First-principles data

monoclinic Ga2S3 [Cc] | r2SCAN meta-GGA | frequency of the most intense Raman mode 230 1/cm | area percentage of the strongest Raman peak 46 | Raman scattering efficiency S of the strongest mode 1300 ×10⁻⁹ per cm per sr | Raman efficiency summed over all modes 2700 ×10⁻⁹ per cm per sr | directionally averaged high-frequency permittivity 5.57 [observed: Ga2S3 (γ, F-43m): electronic permittivity 5.8 (298 K, infrared reflectivity)]
Cs2H6TeO6Cl2 [P2_1/c] | r2SCAN meta-GGA | frequency of the most intense Raman mode 630 1/cm | area percentage of the strongest Raman peak 25 | Raman scattering efficiency S of the strongest mode 120 ×10⁻⁹ per cm per sr | Raman efficiency summed over all modes 480 ×10⁻⁹ per cm per sr | directionally averaged high-frequency permittivity 2.60
BiAsN [Cm] | r2SCAN+rVV10 and r2SCAN | frequency of the most intense Raman mode 214 1/cm | area percentage of the strongest Raman peak 35 | Raman scattering efficiency S of the strongest mode 14000 ×10⁻⁹ per cm per sr | Raman efficiency summed over all modes 40000 ×10⁻⁹ per cm per sr | directionally averaged high-frequency permittivity 10.05
BaTi2O5 [Pnma] | r2SCAN meta-GGA | frequency of the most intense Raman mode 800 1/cm | area percentage of the strongest Raman peak 18 | Raman scattering efficiency S of the strongest mode 500 ×10⁻⁹ per cm per sr | Raman efficiency summed over all modes 2800 ×10⁻⁹ per cm per sr | directionally averaged high-frequency permittivity 4.37
HfZrO4 [Cmmm] | r2SCAN meta-GGA | frequency of the most intense Raman mode 613 1/cm | area percentage of the strongest Raman peak 46 | Raman scattering efficiency S of the strongest mode 210 ×10⁻⁹ per cm per sr | Raman efficiency summed over all modes 460 ×10⁻⁹ per cm per sr | directionally averaged high-frequency permittivity 4.52
YBO2Te [Cmc2_1] | r2SCAN meta-GGA | frequency of the most intense Raman mode 184 1/cm | area percentage of the strongest Raman peak 50 | Raman scattering efficiency S of the strongest mode 240 ×10⁻⁹ per cm per sr | Raman efficiency summed over all modes 470 ×10⁻⁹ per cm per sr | directionally averaged high-frequency permittivity 4.62
Ca2ThSi8O20 [I422] | r2SCAN meta-GGA | frequency of the most intense Raman mode 1117 1/cm | area percentage of the strongest Raman peak 12 | Raman scattering efficiency S of the strongest mode 11 ×10⁻⁹ per cm per sr | Raman efficiency summed over all modes 88 ×10⁻⁹ per cm per sr | directionally averaged high-frequency permittivity 2.63
Cu2Ga2SeS3 [C2] | r2SCAN meta-GGA | frequency of the most intense Raman mode 312 1/cm | area percentage of the strongest Raman peak 30 | Raman scattering efficiency S of the strongest mode 3500 ×10⁻⁹ per cm per sr | Raman efficiency summed over all modes 12000 ×10⁻⁹ per cm per sr | directionally averaged high-frequency permittivity 7.86